Formula	Space group	Method	Result
tetragonal BaAuAlGe2	I4mm, No. 107	r2SCAN meta-GGA	unit-cell volume (10 atoms) 227.3 Å³
La5Ni2Au5	C2/m	r2SCAN meta-GGA	unit-cell volume 592.1 Å³; number of atoms in the cell 24
KPo2	Fd-3m	r2SCAN meta-GGA	unit-cell volume (Z = 8) 938.4 Å³
K2SnP2	Ibam	DFT (PBE)	unit-cell volume 646.2 Å³; number of formula units Z 4
ZnGeO3	Cmcm	optB88-vdW	unit-cell volume 196.4 Å³; number of atoms in the cell 20; volume per atom 9.818 Å³
MgSc2SiN4	I-42m	DFT (PBEsol)	unit-cell volume (16 atoms) 199.8 Å³; volume per atom 12.49 Å³
monoclinic Li7VAs4	C2/c, No. 15	r²SCAN+rVV10	unit-cell volume (Z = 4) 846.7 Å³; volume per atom 17.64 Å³
orthorhombic ordered CdTe0.75Se0.25	Amm2, No. 38	DFT (PBEsol)	unit-cell volume 549.6 Å³; number of atoms in the cell 16